| compound | symmetry | method | volume of the conventional unit cell [Å³] | number of formula units Z |
|---|---|---|---|---|
| rock-salt BaO | Fm-3m | rSCAN | 169.6 | 4 |